r²SCAN run on tantalum antimonide (TaSb2) (space group C2/m, #12) finished: −ε_1/ε_2 at 300 nm = 0.04, R at 300 nm = 55 %, T_vis (daylight, 10 nm thick film) = 20 %, 300 nm reflectivity contrast between light polarizations = 9 points